Simulation summary

trigonal LuYCu2S4 [P3m1] by r²SCAN -> volume of the unit cell 158.5 Å³, number of formula units Z 1
Ce3NbO6Cl3 [P63/m] by r²SCAN+U -> unit cell volume 402.7 Å³, number of formula units Z 2
BaCa4Te3Se2 [Cm] by PET-OMat-S (machine-learned potential) -> unit cell volume (20 atoms) 648.7 Å³
orthorhombic Al3BP3As [Pmm2] by r²SCAN -> volume of the conventional unit cell (8 atoms) 149.1 Å³
tetragonal LiAlSiS4 [I-4] by r²SCAN -> volume of the unit cell 297.0 Å³, number of atoms in the cell 14
hexagonal Rn [P6_3/mmc] by rVV10 -> cell volume V 117.6 Å³, number of atoms in the cell 2
CaSn2(OH)6 [R-3] by r²SCAN -> cell volume V (hexagonal axes, 45 atoms) 601.6 Å³
monoclinic Hf3TaS6Te2 [C2/m] by rVV10 -> conventional cell volume 585.1 Å³, number of formula units Z 2
K2IrBr4Cl2 [C2/m] by r²SCAN+rVV10 -> unit cell volume (Z = 2) 500.4 Å³
monoclinic La2Zn2AlIn [Cm] by r²SCAN+D3(BJ) -> volume of the conventional unit cell 285.0 Å³, number of formula units Z 2
trigonal AuCu3Sn2Bi2 [P3m1] by GGA-PBEsol -> unit-cell volume 165.2 Å³, number of atoms in the cell 8
monoclinic Zr4PdSi4 [C2/m] by PET-OMat-S (machine-learned potential) -> unit cell volume 313.2 Å³, number of atoms in the cell 18